Simulation summary

## LaRhAu (P21/c)
r2SCAN results
La 5d orbital occupancy per atom: 2.1
centre of gravity of the occupied La 5d states with respect to the Fermi energy: -2.56 eV
La 4f orbital occupancy per atom: 0.2
centre of gravity of the occupied La 4f states with respect to the Fermi energy: -1.93 eV
Rh 4d orbital occupancy per atom: 8.4
centre of gravity of the occupied Rh 4d states with respect to the Fermi energy: -2.08 eV

## La$_{3}$YAl$_{8}$ (P3m1, #156)
r2SCAN results
Al 3p orbital occupancy per atom: 2.1
centre of gravity of the occupied Al 3p states with respect to the Fermi energy: -2.79 eV

## La6In5Bi (Immm)
r2SCAN results
La 5d orbital occupancy per atom: 2.2
centre of gravity of the occupied La 5d states with respect to the Fermi energy: -1.78 eV
La 4f orbital occupancy per atom: 0.1
centre of gravity of the occupied La 4f states with respect to the Fermi energy: -1.09 eV
In 5s orbital occupancy per atom: 1.2
centre of gravity of the occupied In 5s states with respect to the Fermi energy: -5.35 eV

## K$_{4}$RaCl$_{6}$ (Cmcm, #63)
r²SCAN+rVV10 results
K 3p orbital occupancy per atom: 6.0
mean energy of the filled potassium 3p states measured from the valence band edge: -10.94 eV
Cl 3p orbital occupancy per atom: 5.8
mean energy of the filled chlorine 3p states measured from the valence band edge: -0.65 eV

## HfS3 (Cmcm)
r²SCAN+rVV10 results
Hf 5d orbital occupancy per atom: 2.7
S 3p orbital occupancy per atom: 4.4
mean energy of the filled sulfur 3p states measured from the valence band edge: -3.08 eV

## Li2MnInS4 (P2/m, no. 10)
r2SCAN results
Mn 3d orbital occupancy per atom: 5.2
centre of gravity of the occupied Mn 3d states with respect to the Fermi energy: -3.44 eV
In 5s orbital occupancy per atom: 0.9
centre of gravity of the occupied In 5s states with respect to the Fermi energy: -6.98 eV
In 5p orbital occupancy per atom: 1.6
S 3p orbital occupancy per atom: 4.9

## CaFe3Ge2 (P63/mmc)
r2SCAN results
Fe 3d orbital occupancy per atom: 6.8
centre of gravity of the occupied Fe 3d states with respect to the Fermi energy: -2.65 eV
Ge 4s orbital occupancy per atom: 1.6
centre of gravity of the occupied Ge 4s states with respect to the Fermi energy: -9.10 eV
Ge 4p orbital occupancy per atom: 3.5
centre of gravity of the occupied Ge 4p states with respect to the Fermi energy: -3.26 eV

## C$_{5}$H$_{3}$NOS (P2$_{1}$/c, #14)
r²SCAN+rVV10 results
N 2p orbital occupancy per atom: 3.6
mean energy of the filled nitrogen 2p states measured from the valence band edge: -4.07 eV
S 3p orbital occupancy per atom: 3.7
mean energy of the filled sulfur 3p states measured from the valence band edge: -3.83 eV

## NH$_{4}$TiOF$_{3}$ (Pma2, #28)
r²SCAN+rVV10 results
N 2p orbital occupancy per atom: 4.2
mean energy of the filled nitrogen 2p states measured from the valence band edge: -6.79 eV
H 1s orbital occupancy per atom: 0.4
mean energy of the filled hydrogen 1s states measured from the valence band edge: -6.82 eV
Ti 3d orbital occupancy per atom: 1.8
mean energy of the filled titanium 3d states measured from the valence band edge: -3.16 eV

## Co2ZnGa (P4/mmm)
r2SCAN results
Co 3d orbital occupancy per atom: 8.0
centre of gravity of the occupied Co 3d states with respect to the Fermi energy: -1.68 eV
Zn 3d orbital occupancy per atom: 9.9
centre of gravity of the occupied Zn 3d states with respect to the Fermi energy: -7.27 eV
Ga 4s orbital occupancy per atom: 1.3
centre of gravity of the occupied Ga 4s states with respect to the Fermi energy: -7.41 eV

## alpha-BaSn(PO$_{4}$)$_{2}$
r2SCAN results
P 3p orbital occupancy per atom: 1.1
mean energy of the filled phosphorus 3p states measured from the valence band edge: -4.82 eV
O 2p orbital occupancy per atom: 5.1
mean energy of the filled oxygen 2p states measured from the valence band edge: -2.58 eV

## Sr$_{2}$Rh$_{3}$IrSb$_{4}$ (P-4m2, #115)
r2SCAN results
Rh 4d orbital occupancy per atom: 8.6
centre of gravity of the occupied Rh 4d states with respect to the Fermi energy: -2.64 eV
Ir 5d orbital occupancy per atom: 8.3
centre of gravity of the occupied Ir 5d states with respect to the Fermi energy: -2.83 eV
Sb 5s orbital occupancy per atom: 1.6
centre of gravity of the occupied Sb 5s states with respect to the Fermi energy: -10.20 eV